DFT results

DFT-r2SCAN run on RbMoO2(AsO4) (Fddd) finished: formation energy relative to the convex hull = 0.0 meV atom⁻¹, cohesion energy = 4.80 eV per atom, density = 4.03 g/cm3